{"compound": "Ir2B", "space_group": "P63/mmc", "method": "DFT (LDA)", "unit cell volume (6 atoms) [Å³]": 69.05}
{"compound": "triclinic KNa11Rh6F36", "space_group": "No. 1", "method": "DFT (r2SCAN)", "unit cell volume [Å³]": 778.1, "number of formula units Z": 1, "volume per atom [Å³]": 14.41}
{"compound": "HgCdBr4", "space_group": "R-3m", "method": "r²SCAN+rVV10", "unit cell volume (hexagonal axes) [Å³]": 524.0, "number of formula units Z": 3}
{"compound": "rhombohedral CuSc2S3Cl", "space_group": "No. 166", "method": "r²SCAN+D3", "unit cell volume (hexagonal axes) [Å³]": 856.4, "number of formula units Z": 6, "volume per atom [Å³]": 20.39}
{"compound": "tetragonal VAgZn2", "space_group": "No. 123", "method": "DFT-PBEsol", "unit cell volume [Å³]": 56.65, "number of atoms in the cell": 4}
{"compound": "Rb2CrVCl6", "space_group": "C2/m", "method": "r²SCAN+U+rVV10", "unit cell volume [Å³]": 509.4, "number of formula units Z": 2}
{"compound": "tetragonal Ga4AlSb4As", "space_group": "No. 119", "method": "hybrid DFT (HSE06)", "unit cell volume [Å³]": 555.7, "number of atoms in the cell": 20}
{"compound": "tetragonal Ta5In11", "space_group": "No. 99", "method": "DFT (r2SCAN)", "unit cell volume (16 atoms) [Å³]": 327.9}